DFT results

Cu2CaCl4 [P-42m, #111]
functional: r²SCAN
unit-cell volume (Z = 1): 174.0 Å³

RbMnThSe3 [Cmcm, #63]
functional: r²SCAN+rVV10
unit-cell volume: 702.2 Å³
number of formula units Z: 4
volume per atom: 29.26 Å³

B2 FeSi
functional: PET-OMAD-S (machine-learned potential)
unit-cell volume: 20.41 Å³
number of formula units Z: 1

tetragonal Na3SbS4
functional: r²SCAN
unit-cell volume (16 atoms): 373.4 Å³

ZrTa2C3 [P-3m1, #164]
functional: r²SCAN
unit-cell volume: 140.8 Å³
number of atoms in the cell: 12

BaVAsO6 [P312, #149]
functional: r²SCAN
unit-cell volume (9 atoms): 123.9 Å³

Y2ScAlGa4N8 [C2/m]
functional: PET-MAD-S 1.6 (machine-learned potential)
unit-cell volume: 352.4 Å³
number of atoms in the cell: 32
volume per atom: 11.01 Å³

Ba4PBiO [I4mm]
functional: SevenNet-l3i5+D3(BJ) (machine-learned potential)
unit-cell volume: 488.1 Å³
number of atoms in the cell: 14

Ba2Pt4In3Ga [P-4m2, #115]
functional: TM
unit-cell volume: 232.3 Å³
number of atoms in the cell: 10

Y2CAt2 [P-3m1, #164]
functional: rev-vdW-DF2
unit-cell volume: 140.2 Å³
number of atoms in the cell: 5
volume per atom: 28.04 Å³

HfNb2C3 [Immm, #71]
functional: GGA-PBEsol
unit-cell volume: 136.3 Å³
number of formula units Z: 2
volume per atom: 11.36 Å³

Mo2Fe5AlB2 [P4/mbm, #127]
functional: r²SCAN
unit-cell volume: 211.6 Å³
number of atoms in the cell: 20
volume per atom: 10.58 Å³

SbVSe4 [P-6m2, #187]
functional: PBE+D3(BJ)
unit-cell volume (6 atoms): 133.6 Å³

VAg3 [Pm-3m, #221]
functional: WC
unit-cell volume: 67.18 Å³
number of formula units Z: 1
volume per atom: 16.79 Å³

α-ThSi2-type LaSi2
functional: revPBE
unit-cell volume: 265.6 Å³
number of formula units Z: 4

AlTe [C2/m, #12]
functional: LDA
unit-cell volume: 239.8 Å³
number of formula units Z: 4

TiSi2O6 [C2]
functional: GGA-PBE
unit-cell volume (18 atoms): 276.8 Å³

Ti6GaC [R-3]
functional: GGA-PBEsol
unit-cell volume (hexagonal axes): 362.4 Å³
number of formula units Z: 3
volume per atom: 15.10 Å³

Ge2Sc2O5 [P-3m1]
functional: LDA
unit-cell volume (Z = 1): 112.3 Å³

Mn3Ni [I4/mmm, #139]
functional: GGA-PBEsol
unit-cell volume (16 atoms): 169.7 Å³

Sr2Zn4AlSn3 [P-4m2]
functional: r²SCAN
unit-cell volume (Z = 1): 231.6 Å³

HfTiO4 [R-3m, #166]
functional: SevenNet-l3i5 (machine-learned potential)
unit-cell volume (hexagonal axes): 182.5 Å³
number of atoms in the cell: 18

MgGaSiN3 [Cc, #9]
functional: HSE06
unit-cell volume: 260.2 Å³
number of atoms in the cell: 24

Mn4CoNi3Ge4 [Pm]
functional: r²SCAN
unit-cell volume: 159.5 Å³
number of atoms in the cell: 12
volume per atom: 13.29 Å³

BaMnTaO5 [Pnma, #62]
functional: r²SCAN+U
unit-cell volume (Z = 4): 445.1 Å³

AgZnAlSe3 [P1, #1]
functional: r²SCAN+D3(BJ)-ATM
unit-cell volume: 142.3 Å³
number of formula units Z: 1

Ca2NF [P-3m1, #164]
functional: r²SCAN
unit-cell volume (4 atoms): 62.76 Å³

BeGeN2 [I-42d]
functional: HSE03
unit-cell volume (16 atoms): 146.2 Å³

InCoTeSe [P3m1]
functional: PET-OMat-S (machine-learned potential)
unit-cell volume (4 atoms): 93.36 Å³

wurtzite HgS
functional: LDA
unit-cell volume: 99.38 Å³
number of atoms in the cell: 4

Ag3PdAl3 [I4mm]
functional: r²SCAN
unit-cell volume: 222.2 Å³
number of atoms in the cell: 14

Mg4SnZnO6 [C2/m, #12]
functional: GGA-PBEsol
unit-cell volume: 254.6 Å³
number of formula units Z: 2
volume per atom: 10.61 Å³